r2SCAN+rVV10 gives KV3O6(SeO3)2 (P63) a unit cell volume of 485.3 Å³ and a number of formula units Z of 2.
SCAN+rVV10 gives MgPdGa (I4mm) a unit cell volume (Z = 2) of 92.74 Å³.
LDA gives Hf3Se4Te2 (P3m1) a unit cell volume of 221.9 Å³ and a number of atoms in the cell of 9.
r2SCAN+SOC gives CuSb2 (Pnnm) a unit cell volume of 138.9 Å³, a number of formula units Z of 2 and a volume per atom of 23.14 Å³.
PBEsol gives B2 IrAl a unit cell volume of 26.70 Å³, a number of formula units Z of 1 and a volume per atom of 13.35 Å³.
MACE-MPA-0 (machine-learned potential) predicts that CdCuO2 (P4/mmm) has a unit cell volume of 48.19 Å³ and a number of atoms in the cell of 4.
LDA predicts that CsGaTe2 (C2/c) has a unit cell volume of 574.2 Å³, a number of formula units Z of 4 and a volume per atom of 35.89 Å³.
PBEsol predicts that Pd5Hg (P4/mmm) has a unit cell volume (Z = 1) of 92.26 Å³.
LDA gives PbGe2C (P3m1) a unit cell volume of 74.25 Å³, a number of atoms in the cell of 4 and a volume per atom of 18.56 Å³.
LDA predicts that Li5RhO4 (C2/m) has a unit cell volume of 192.1 Å³, a number of atoms in the cell of 20 and a volume per atom of 9.607 Å³.
LDA gives KRb5Br6 (Cm) a unit cell volume of 875.6 Å³, a number of atoms in the cell of 24 and a volume per atom of 36.48 Å³.
r2SCAN gives BaTa2O6 (Fm-3m) a unit cell volume (36 atoms) of 508.0 Å³.
PET-OMATPES (a learned potential that was trained on r2SCAN), at its own relaxed structure and not DFT's gives Pt2B (P63/mmc) a unit cell volume (Z = 2) of 76.92 Å³.
PET-OMat-S (machine-learned potential) gives MgLuIn3Tl3 (P-4m2) a unit cell volume (Z = 1) of 209.6 Å³.
MACE-MPA-0 (machine-learned potential) predicts that Rb2PdP2 (Cmcm) has a unit cell volume of 598.8 Å³, a number of formula units Z of 4 and a volume per atom of 29.94 Å³.
PBEsol predicts that CdZnTe2 (R3m) has a unit cell volume (hexagonal axes, 12 atoms) of 369.0 Å³.